DFT results

- Ca-Rh-Ag compound Ca2RhAg (space group No. 225): r²SCAN G 23.5 GPa, E-modulus 62.1 GPa, Poisson's ratio ν 0.32, density 5.51 g/cm3, modulus of hydrostatic compression 58.6 GPa, universal anisotropy index A^U 0.37
- calcium zirconium nitride (CaZr3N4) (space group No. 221): r²SCAN G 166 GPa, E-modulus 401 GPa